Calculated properties

Q: What does r2SCAN give for Ba₃GaO₅ in I4/mcm, No. 140?
A: The resistivity × MFP, worst axis is 75.4 ×10⁻¹⁶ Ω m² and the transport spin polarisation is -100 %.

Task: estimate the r2SCAN result for La3RhSn5 in P-62m.
Answer: resistivity × MFP, worst axis 22.6 ×10⁻¹⁶ Ω m²